{"compound": "ruthenium silicide Ru2Si3", "space_group": "Pbcn, #60", "method": "DFT-r2SCAN", "calculated density [g/cm3]": 6.93, "E_hull (compound itself excluded from the hull) [meV/atom]": -20, "E_coh per atom [eV atom⁻¹]": 5.94, "experimental value": "density = 6.96 g/cm³ (orthorhombic Ru2Ge3 type, X-ray density)"}
{"compound": "Si", "space_group": "P2221", "method": "DFT-r2SCAN", "electron DOS mass mde [m_e]": 0.36, "effective density of states in the conduction band at room temperature [per cm³]": 5.4e+18, "ΔE to next CB [eV]": 1.11, "hole effective mass [m_e]": 0.56, "valence-band density-of-states effective mass [m_e]": 0.59, "valence-band effective DOS at room temperature [per cm³]": 1.1e+19, "experimental value": "Si (phase not stated): hole mass = 0.16 m_e (smallest effective mass)"}
{"compound": "HfW3", "space_group": "P4/mmm", "method": "DFT-r2SCAN", "product of resistivity and electron mean free path in the ab plane [10⁻¹⁶ Ω m²]": 6.350, "ρλ along the c-axis [10⁻¹⁶ Ω m²]": 7.195}
{"compound": "CsBiSiO4", "space_group": "P21/m, #11", "method": "DFT-r2SCAN", "NN Si–O separation [Å]": 1.61, "NN Bi–O separation [Å]": 2.18, "NN Cs–O separation [Å]": 3.11}
{"compound": "Nb7Ge", "space_group": "Pm-3", "method": "HISS", "theoretical energy band gap [eV]": 0.00}
{"compound": "Sr2PdPt4Si3", "space_group": "P-4m2", "method": "DFT-r2SCAN", "intraband plasma frequency [eV]": 4.46, "vF,rms [×10⁵ m/s]": 5.37, "ρ0 × λ [×10⁻¹⁶ Ω m²]": 13.7, "minimum plasma energy ħω_p [eV]": 2.99, "maximum plasma frequency [eV]": 5.04, "resistivity–mean free path product along the best axis [×10⁻¹⁶ Ω m²]": 11.1}
{"compound": "wurtzite ZnO", "space_group": "P63mc", "system": "Ag on Zn's site next to interstitial H", "method": "DFT-HSE06", "total magnetic moment in charge state +1 [Bohr magnetons]": 1, "total magnetic moment in charge state 0 [Bohr magnetons]": 0}
{"compound": "YRhGe3", "space_group": "Pmn21", "method": "DFT-r2SCAN", "ρλ product along the least favorable axis [×10⁻¹⁶ Ω m²]": 61.6}
{"compound": "intermetallic LuMn6Al6", "space_group": "Imm2, #44", "method": "r²SCAN, from the Fermi surface", "mean free-carrier plasma frequency ωpl [eV]": 1.82}
{"compound": "thallium lanthanum thulium sulfide Tl3La2TmS6", "space_group": "C2/m, #12", "method": "DFT-HSE06", "remark": "4f levels left out", "theoretical minimum direct energy gap [eV]": 2.64, "theoretical band gap in the presence of spin-orbit coupling [eV]": 2.23, "theoretical Eg^dir (with SOC) [eV]": 2.52}
{"compound": "tantalum niobium boride Ta4NbB6", "space_group": "Cmmm, #65", "method": "DFT-r2SCAN", "theoretical band gap in the presence of spin-orbit coupling [eV]": 0.00}
{"compound": "intermetallic Mg4Pt2PdAg", "space_group": "R-3m, #166", "method": "DFT-PBEsol", "lowest ω_opt(Γ) (< 0 if imaginary) [cm⁻¹]": 70.10}
{"compound": "cadmium indium tin sulfide CdInSnS4", "space_group": "Imma, #74", "method": "DFT-r2SCAN", "E_f [eV atom⁻¹]": -0.62}
{"compound": "BaAu4", "space_group": "C2/m", "method": "DFT-r2SCAN", "ρλ product along the least favorable axis [×10⁻¹⁶ Ω m²]": 40.8}
{"compound": "(100)-oriented intermetallic IrRhNi2 surface", "space_group": "I-4m2, #119", "system": "5.4 Å thick", "method": "DFT (LDA)", "electronic DOS in a window of about ±0.2 eV centered on the Fermi energy [states/eV per atom]": 1.908}
{"compound": "KGe3As3", "space_group": "Pnma, #62", "system": "600 K", "method": "r²SCAN+rVV10", "phonon frequency below which 50% of the heat is carried [cm⁻¹]": 44, "phonon frequency below which 90% of the heat is carried [cm⁻¹]": 112}
{"compound": "MnAsO3", "space_group": "Pnma, #62", "method": "r²SCAN+U", "net magnetization [Bohr magnetons per atom]": 0.00}
{"compound": "calcium magnesium fluoride CaMgF4", "space_group": "P4/nbm, #125", "method": "DFT-HSE06", "theoretical energy band gap [eV]": 9.33}
{"compound": "Yb2InGe2", "space_group": "P4/mbm", "method": "DFT-r2SCAN", "absolute value of eQV_zz/h at the germanium nucleus [MHz]": 65.0, "highest pure quadrupole resonance frequency of germanium [MHz]": 10.8}
{"compound": "TlIO3", "space_group": "R3m, #160", "system": "n-type carriers", "method": "r²SCAN + SOC", "maximum PF/τ at room temperature [×10¹⁰ W/(m K² s)]": 2.8, "maximum PF/τ at 600 K [×10¹⁰ W/(m K² s)]": 10, "maximum PF/τ at 900 K [×10¹⁰ W/(m K² s)]": 23}
{"compound": "strontium rhodium silver nitride Sr2RhAgN", "space_group": "P4/mmm, #123", "method": "DFT-r2SCAN", "rigidity modulus [GPa]": 35.6, "Young's modulus [GPa]": 91.2, "Poisson's coefficient ν": 0.28, "calculated density [g/cm3]": 5.97, "incompressibility K [GPa]": 62.1, "universal anisotropy factor AU": 1.9}
{"compound": "francium thallium bromide FrTlBr2", "space_group": "R-3m, #166", "method": "r²SCAN+rVV10", "ab-plane effective electron mass [m_e]": 0.40, "c-axis electron effective mass [m_e]": 0.56}
{"compound": "AuAl5S8", "space_group": "F-43m", "method": "DFT-r2SCAN", "incompressibility K [GPa]": 96.5}
{"compound": "TaWSe4", "space_group": "P-6m2", "method": "r²SCAN+rVV10", "orbital-resolved DOS at EF for Ta 5d (eV⁻¹ per Ta atom)": 1.01, "orbital-resolved DOS at EF for W 5d (eV⁻¹ per W atom)": 0.089, "orbital-resolved DOS at EF for Se 4p (eV⁻¹ per Se atom)": 0.092}